First-principles data

1. Na2ThF6 (space group P-62m): HSE06 volume of the conventional unit cell 119.8 Å³, number of formula units Z 1